First-principles data

Calculations on WNb$_{2}$C$_{2}$Si (P6$_{3}$/mmc) with HSE06 yield a lowest optical phonon frequency at Γ (imaginary shown as negative) of 58.68 1/cm. With LDA, we obtain for GeSe (Cmcm) a lowest optical phonon frequency at Γ (imaginary shown as negative) of 19.71 1/cm. With SevenNet-l3i5 (machine-learned potential), we obtain for SrAgZnSi2 (I-4m2) a lowest optical phonon frequency at Γ (imaginary shown as negative) of 60.79 1/cm. Calculations on MoPt (Pmma) with PET-MAD-S 1.6 (machine-learned potential) yield a lowest optical phonon frequency at Γ (imaginary shown as negative) of 91.20 1/cm. Calculations on ZrGe$_{2}$CuN (P4/mmm) with PET-OMAD-S (machine-learned potential) yield a lowest optical phonon frequency at Γ (imaginary shown as negative) of -325.5 1/cm. With PBEsol, we obtain for cubic TiS$_{2}$ a lowest optical phonon frequency at Γ (imaginary shown as negative) of 79.03 1/cm. Calculations on BiOF (R-3m) with MACE-MPA-0+D3(BJ) (machine-learned potential) yield a lowest optical phonon frequency at Γ (imaginary shown as negative) of 51.60 1/cm. With BEEF-vdW, we obtain for ZrTe$_{2}$ (R-3m) (+1% biaxial strain in the (0001) plane, other dimensions held) a lowest optical phonon frequency at Γ (imaginary shown as negative) of 91.90 1/cm. Calculations on Cs$_{2}$BaCaZnSe$_{4}$ (Cm) with r2SCAN yield a lowest optical phonon frequency at Γ (imaginary shown as negative) of 10.04 1/cm, an orientationally averaged electronic relative permittivity ε$_{r}$,∞ of 4.113 and an orientationally averaged refractive index in the long-wavelength limit of 2.028. Calculations on LaRuNi (Imma) with PBEsol yield a lowest optical phonon frequency at Γ (imaginary shown as negative) of 89.68 1/cm, a λ of 0.413 and a 300 K electron mean free path of 4.019 nm. Calculations on Pt$_{2}$Cu$_{7}$ (Immm) with PBEsol yield a lowest optical phonon frequency at Γ (imaginary shown as negative) of 44.65 1/cm. With vdW-DF3-opt1, we obtain for V2S (P4/nmm) a lowest optical phonon frequency at Γ (imaginary shown as negative) of 84.38 1/cm. With PET-OMat-S (machine-learned potential), we obtain for CdZnSn$_{2}$As$_{4}$ (I-4) (at 4.5 GPa) a lowest optical phonon frequency at Γ (imaginary shown as negative) of 32.51 1/cm. With PBEsol, we obtain for SrIrGe$_{2}$ (R-3m) (+1.5% biaxial strain in the (0001) plane) a lowest optical phonon frequency at Γ (imaginary shown as negative) of 74.58 1/cm. Calculations on tetragonal CsN3 (I4/mcm) with r2SCAN+D3(BJ)-ATM yield a lowest optical phonon frequency at Γ (imaginary shown as negative) of 43.47 1/cm, an orientationally averaged electronic relative permittivity ε$_{r}$,∞ of 2.573, an orientationally averaged refractive index in the long-wavelength limit of 1.604 and a birefringence Δn (n$_{e}$ − n$_{o}$) of -0.173. With SOGGA11, we obtain for Rh$_{2}$ZnAl (Fm-3m) a lowest optical phonon frequency at Γ (imaginary shown as negative) of 179.8 1/cm. Calculations on AlB$_{2}$N$_{3}$ (Cmc2$_{1}$) (at 4 GPa) with r2SCAN yield a lowest optical phonon frequency at Γ (imaginary shown as negative) of 221.7 1/cm, an average lattice thermal conductivity at 300 K of 125.8 W/(m·K) and an average lattice thermal conductivity of the isotopically pure crystal at 300 K of 132.3 W/(m·K). With PBEsol, we obtain for Li$_{3}$In (Fm-3m) (at 3 GPa) a lowest optical phonon frequency at Γ (imaginary shown as negative) of 233.7 1/cm. With r2SCAN, we obtain for HgPb$_{2}$Cl$_{4}$ (C2/m) a lowest optical phonon frequency at Γ (imaginary shown as negative) of 13.57 1/cm. With SevenNet-l3i5 (machine-learned potential), we obtain for TiW$_{2}$Mn (P4/nmm) a lowest optical phonon frequency at Γ (imaginary shown as negative) of 63.88 1/cm. With r2SCAN, we obtain for In2Al5P3As4 (R3m) a lowest optical phonon frequency at Γ (imaginary shown as negative) of 38.05 1/cm, an orientationally averaged electronic relative permittivity ε$_{r}$,∞ of 8.446 and an orientationally averaged refractive index in the long-wavelength limit of 2.906. Calculations on Ba$_{4}$SrAu$_{2}$S$_{7}$O (Cm) with HSE06 yield a lowest optical phonon frequency at Γ (imaginary shown as negative) of 36.68 1/cm. Calculations on CrP (I4$_{1}$md) with HSEsol yield a lowest optical phonon frequency at Γ (imaginary shown as negative) of 174.8 1/cm. With PET-OMat-S (machine-learned potential), we obtain for FeAsTe (P2$_{1}$/c) (-3% uniaxial strain along [010], other dimensions held) a lowest optical phonon frequency at Γ (imaginary shown as negative) of 100.2 1/cm.